compound & space group & functional & result \\
\hline
cadmium orthogermanate & Pna2₁, #33 & r²SCAN+rVV10 & cell volume 363.2 Å³; number of atoms in the cell 28 \\
indium zirconium nitride (InZr₃N₂) & P6₃/mmc, #194 & r²SCAN & cell volume (12 atoms) 187.3 Å³; volume per atom 15.61 Å³ \\
Au3TaS4 & P-43m & PET-OMat-S (machine-learned potential) & cell volume 219.1 Å³; number of formula units Z 1 \\
delta-TaN & Fm-3m & LDA & cell volume (Z = 4) 82.84 Å³ \\
cesium rubidium potassium oxide (CsRbK₄O₃) & I4mm, #107 & r²SCAN & cell volume (Z = 2) 407.0 Å³ \\
CsPaIrO6 & Imma & r²SCAN & cell volume (36 atoms) 629.3 Å³; volume per atom 17.48 Å³ \\
Nb₅Zn intermetallic & P4/mmm, #123 & MS-PBEl & cell volume 104.6 Å³; number of formula units Z 1 \\
Cs₂TeF₆ & Fm3̄m, #225 & r²SCAN+rVV10 & cell volume (Z = 4) 763.2 Å³ \\
potassium tetratitanate & C2/m, #12 & HSE & cell volume 801.7 Å³; number of formula units Z 4 \\
Na2LaYTe3S & Pm & PET-OMat-S (machine-learned potential) & cell volume (8 atoms) 253.8 Å³ \\
lead tungsten oxide (PbW₂O₆) & Fm3̄m, #225 & r²SCAN & cell volume 474.1 Å³; number of formula units Z 4; volume per atom 13.17 Å³ \\
Y3TiCo8 & R3m & PET-OMat-S (machine-learned potential) & cell volume (hexagonal axes) 521.4 Å³; number of atoms in the cell 36 \\